At the MACE-MPA-0 (machine-learned potential) level, NiAs-type ScTe (P6_3/mmc) ((11-20) biaxial strain, ε = +2%) shows a strain-induced change in total energy of 6.705 meV/atom and a mean in-plane normal stress in the tension-positive convention of 2.018 GPa.
At the r2SCAN+rVV10 shifted to the HSE06 gap level, CsBeVTe3 (P2_1/m) shows a RI (long-wavelength limit) of 3.11, an optical permittivity ε_opt of 9.70, a refractive index at a wavelength of 589 nm of 2.98, a long-wavelength refractive-index anisotropy of 0.703, a birefringence Δn at 589 nm of 0.130 and a direct-transition absorption onset at α = 1 × 10⁴ cm⁻¹ of 0.68 eV.
At the DFT (r2SCAN) level, Ti2SiN (P6_3/mmc) shows a DOS at E_F of 0.32 per eV per atom.
According to DFT (r2SCAN), Pd9Sn2Te (P4/mmm) has a DOS at E_F of 0.39 per eV per atom.